{"formula": "R-phase BiFeO3", "xc": "a switching path (energies and Berry phases in r2SCAN+U+rVV10)", "ideal switching field [MV/cm]": 10.9}